First-principles data

ZrFe5Si3 (space group P4/mmm, tetragonal) was studied in r2SCAN, where its energy above the ground-state hull equals 13 meV per atom, its cohesion energy equals 5.18 eV/atom, its total DOS at the Fermi energy equals 0.42 per eV per atom, its unenhanced Sommerfeld coefficient γ equals 8.82 mJ/(mol K²) and its mass density equals 6.45 g/cc. LaErPdTe3 (space group P21/m, monoclinic) was studied in r2SCAN+rVV10 (remark: 4f levels left out), where its energy above the ground-state hull equals 5 meV per atom, its total DOS at the Fermi energy equals 0.03 per eV per atom, its unenhanced Sommerfeld coefficient γ equals 0.42 mJ/(mol K²), its mass density equals 7.69 g/cc and its DFT+SOC formation energy equals -1.494 eV/atom. Sc2PdZn5 (space group Cmcm, orthorhombic) was studied in r2SCAN, where its energy above the ground-state hull equals 78 meV per atom, its cohesion energy equals 2.84 eV/atom, its total DOS at the Fermi energy equals 0.42 per eV per atom, its unenhanced Sommerfeld coefficient γ equals 7.92 mJ/(mol K²) and its mass density equals 6.51 g/cc. Within r2SCAN, Y3Ir2PtZn3 (space group P-62m, hexagonal) is found to have an energy above the ground-state hull of 13 meV per atom, a cohesion energy of 4.91 eV/atom, a total DOS at the Fermi energy of 0.56 per eV per atom, an unenhanced Sommerfeld coefficient γ of 11.88 mJ/(mol K²), a mass density of 10.09 g/cc and a DFT+SOC formation energy of -0.811 eV/atom. Within r2SCAN, YMgZn11 (space group C2/m, monoclinic) is found to have an energy above the ground-state hull of 60 meV per atom, a cohesion energy of 1.88 eV/atom, a total DOS at the Fermi energy of 0.19 per eV per atom, an unenhanced Sommerfeld coefficient γ of 5.7 mJ/(mol K²) and a mass density of 6.79 g/cc. Within r2SCAN, Sr2PdZn3 (space group Fmmm, orthorhombic) is found to have an energy above the ground-state hull of 16 meV per atom, a cohesion energy of 2.41 eV/atom, a total DOS at the Fermi energy of 0.47 per eV per atom, an unenhanced Sommerfeld coefficient γ of 6.60 mJ/(mol K²) and a mass density of 5.40 g/cc. Within r2SCAN, Ca2AuSn (space group Amm2) is found to have an energy above the ground-state hull of 59 meV per atom, a cohesion energy of 3.46 eV/atom, a total DOS at the Fermi energy of 0.35 per eV per atom, an unenhanced Sommerfeld coefficient γ of 3.28 mJ/(mol K²), a mass density of 6.07 g/cc and a DFT+SOC formation energy of -0.751 eV/atom. Y3Co2Ga (space group P4/mmm, tetragonal) was studied in r2SCAN, where its energy above the ground-state hull equals 37 meV per atom, its cohesion energy equals 4.42 eV/atom, its total DOS at the Fermi energy equals 0.42 per eV per atom, its unenhanced Sommerfeld coefficient γ equals 5.88 mJ/(mol K²) and its mass density equals 6.05 g/cc. Within r2SCAN, Pd12Bi3Sb (space group P4/mmm, tetragonal) is found to have an energy above the ground-state hull of 42 meV per atom, a cohesion energy of 3.91 eV/atom, a total DOS at the Fermi energy of 0.92 per eV per atom, an unenhanced Sommerfeld coefficient γ of 34.7 mJ/(mol K²), a mass density of 12.35 g/cc and a DFT+SOC formation energy of -0.205 eV/atom. Within r2SCAN, LaMg4Pd2 (space group Cmmm, orthorhombic) is found to have an energy above the ground-state hull of 72 meV per atom, a cohesion energy of 3.17 eV/atom, a total DOS at the Fermi energy of 0.50 per eV per atom, an unenhanced Sommerfeld coefficient γ of 8.26 mJ/(mol K²) and a mass density of 4.87 g/cc. Ba7Al(BO3)6 (space group R-3, rhombohedral) was studied in r2SCAN, where its energy above the ground-state hull equals 11 meV per atom, its cohesion energy equals 6.28 eV/atom, its total DOS at the Fermi energy equals 0.37 per eV per atom, its unenhanced Sommerfeld coefficient γ equals 28.2 mJ/(mol K²) and its mass density equals 4.77 g/cc. Within r2SCAN, Zn2Ga6Al3 (space group R-3m) is found to have an energy above the ground-state hull of 103 meV per atom, a cohesion energy of 2.69 eV/atom, a total DOS at the Fermi energy of 0.32 per eV per atom, an unenhanced Sommerfeld coefficient γ of 8.4 mJ/(mol K²) and a mass density of 5.70 g/cc.